{"compound": "BaAg2GeSe4", "space_group": "I222", "method": "r2SCAN + SOC", "remark": "The undoped crystal's own electrons and holes change the coefficient by 10 μV/K or more up to 10¹⁸ per cm³ at 600 K and up to 10¹⁹ at 900 K, and the second set's often at heavier doping and lower temperature too. Those values hang on the gap, and on giving electrons and holes the same relaxation time. r2SCAN usually makes a gap too narrow. HSE06 gives these bands a gap of 0.93 eV", "undoped Seebeck coefficient (300 K) [μV/K]": 57, "undoped Seebeck coefficient (600 K) [μV/K]": 15, "undoped Seebeck coefficient (900 K) [μV/K]": 4}
{"compound": "RhAsO₄", "space_group": "I4₁md, no. 109", "method": "HSE06 + SOC", "undoped Seebeck coefficient (900 K) [μV/K]": -710}
{"compound": "LaP5", "space_group": "P21/m", "method": "r2SCAN + SOC", "remark": "The undoped crystal's own electrons and holes change the coefficient by 10 μV/K or more up to 10¹⁸ per cm³ at 300 K, up to 10¹⁹ at 600 K and up to 10²⁰ at 900 K, and the second set's often at heavier doping and lower temperature too. Those values, of which some even have their sign reversed, hang on the gap, and on giving electrons and holes the same relaxation time. r2SCAN usually makes a gap too narrow. HSE06 gives these bands a gap of 0.61 eV", "undoped Seebeck coefficient (best conducting, 300 K) [μV/K]": -9, "undoped Seebeck coefficient (best conducting, 600 K) [μV/K]": -56, "undoped Seebeck coefficient (best conducting, 900 K) [μV/K]": -60, "undoped Seebeck coefficient (second, 300 K) [μV/K]": 148, "undoped Seebeck coefficient (second, 600 K) [μV/K]": 70, "undoped Seebeck coefficient (second, 900 K) [μV/K]": 41}
{"compound": "Cd4TeSe3", "space_group": "P-43m", "method": "r2SCAN + SOC", "remark": "The undoped crystal's own electrons and holes change the coefficient by 10 μV/K or more up to 10¹⁸ per cm³ at 900 K, and the second set's often at heavier doping and lower temperature too. Those values hang on the gap, and on giving electrons and holes the same relaxation time. r2SCAN usually makes a gap too narrow. HSE06 gives these bands a gap of 1.21 eV", "undoped Seebeck coefficient (600 K) [μV/K]": -512, "undoped Seebeck coefficient (900 K) [μV/K]": -339}
{"compound": "InSbTe₂", "space_group": "R3m, no. 160", "method": "r2SCAN + SOC", "remark": "The undoped crystal's own electrons and holes change the coefficient by 10 μV/K or more up to 10²⁰ per cm³ at 300 K, up to 10²⁰ at 600 K and up to 10²⁰ at 900 K, and the second set's often at heavier doping and lower temperature too. Those values hang on the overlap, and on giving electrons and holes the same relaxation time. r2SCAN can close a real gap. HSE06 gives these bands no gap", "undoped Seebeck coefficient (300 K) [μV/K]": 14, "undoped Seebeck coefficient (600 K) [μV/K]": 13}
{"compound": "SrCuScSeS2", "space_group": "Cmcm", "method": "r2SCAN + SOC", "remark": "The undoped crystal's own electrons and holes change the coefficient by 10 μV/K or more up to 10¹⁸ per cm³ at 900 K, and the second set's often at heavier doping and lower temperature too. Those values hang on the gap, and on giving electrons and holes the same relaxation time. r2SCAN usually makes a gap too narrow. HSE06 gives these bands a gap of 1.68 eV", "undoped Seebeck coefficient (600 K) [μV/K]": 10}
{"compound": "CuMg₁₄AlO₁₆", "space_group": "P4/mmm, no. 123", "method": "r2SCAN + SOC", "remark": "The undoped crystal's own electrons and holes change the coefficient by 10 μV/K or more up to 10¹⁹ per cm³ at 900 K, and the second set's often at heavier doping and lower temperature too. Those values, of which some even have their sign reversed, hang on the gap, and on giving electrons and holes the same relaxation time. r2SCAN usually makes a gap too narrow. HSE06 gives these bands a gap of 2.36 eV", "undoped Seebeck coefficient (600 K) [μV/K]": -675, "undoped Seebeck coefficient (900 K) [μV/K]": -468}
{"compound": "Zn2In2S5", "space_group": "R3m", "method": "r2SCAN + SOC", "remark": "The undoped crystal's own electrons and holes change the coefficient by 10 μV/K or more up to 10¹⁹ per cm³ at 600 K and up to 10¹⁹ at 900 K, and the second set's often at heavier doping and lower temperature too. Those values, of which some even have their sign reversed, hang on the gap, and on giving electrons and holes the same relaxation time. r2SCAN usually makes a gap too narrow. HSE06 gives these bands a gap of 0.85 eV", "undoped Seebeck coefficient (a, 300 K) [μV/K]": -273, "undoped Seebeck coefficient (a, 600 K) [μV/K]": -108, "undoped Seebeck coefficient (a, 900 K) [μV/K]": -58, "undoped Seebeck coefficient (c, 300 K) [μV/K]": -681, "undoped Seebeck coefficient (c, 600 K) [μV/K]": -386}